DFT results

Formula & Symmetry & Case & Theory & Result \\
\hline
orthorhombic ErPdGa & Pnma & - & r2SCAN & energy above hull (E$_{hull}$) 0.0 meV/atom; total density of states (TDOS) at E$_{F}$ 0.52 per eV per atom; unenhanced Sommerfeld coefficient γ 3.69 mJ/(mol K²); ρ$_{calc}$ 10 g/cm3 \\
cubic ScHfRhCo & F$\bar{4}$3m & - & PBEsol+DMFT & Sommerfeld parameter γ 14.008 mJ/(mol K²) \\
rhombohedral Hf$_{3}$Fe$_{8}$Ir & R3m & - & r2SCAN & energy above hull (E$_{hull}$) 50 meV/atom; atomisation energy per atom 5.55 eV/atom; total density of states (TDOS) at E$_{F}$ 0.65 per eV per atom; unenhanced Sommerfeld coefficient γ 18.5 mJ/(mol K²); ρ$_{calc}$ 11.62 g/cm3; formation enthalpy with spin-orbit coupling -0.262 eV/atom \\
orthorhombic YbPtGa & Pnma & - & r2SCAN & energy above hull (E$_{hull}$) 0.0 meV/atom; atomisation energy per atom 4.62 eV/atom; total density of states (TDOS) at E$_{F}$ 0.95 per eV per atom; unenhanced Sommerfeld coefficient γ 6.72 mJ/(mol K²); ρ$_{calc}$ 12.61 g/cm3; formation enthalpy with spin-orbit coupling -1.119 eV/atom \\
orthorhombic ZrTi$_{2}$O & Cmmm & - & r2SCAN & energy above hull (E$_{hull}$) 0.0 meV/atom; atomisation energy per atom 6.03 eV/atom; total density of states (TDOS) at E$_{F}$ 0.57 per eV per atom; unenhanced Sommerfeld coefficient γ 5.40 mJ/(mol K²); ρ$_{calc}$ 5.69 g/cm3 \\
tetragonal SrCuO$_{2}$ & - & biaxially strained by -0.8% in the (001) plane & PBEsol+DMFT & Sommerfeld parameter γ 2.796 mJ/(mol K²) \\
tetragonal In$_{2}$SbBi & P$\bar{4}$m2 & - & r2SCAN & lowest Γ-point phonon frequency excluding acoustic modes (imaginary reported as negative) 32.35 cm⁻¹; mean linear expansion coefficient α at 300 K 5.671 ppm/K; average Grüneisen parameter at 300 K 0.616; constant-pressure heat capacity at 300 K 97.52 J/(mol K); 298.15 K entropy 187.84 J/(mol K) \\
hexagonal Hf$_{2}$Zr$_{3}$Ir$_{3}$ & P6$_{3}$/mcm & - & a learned potential, harmonic, on a structure that the potential relaxed and DFT didn't & upper-to-lower edge frequency ratio of the lowest phonon band gap (machine-learning potential, 1 if no gap) 1; zero-point vibrational energy (ZPVE) from a machine-learning interatomic potential 23.2 meV/atom; harmonic lattice entropy at 298 K from ML force field phonons 320.0 J/(mol K) \\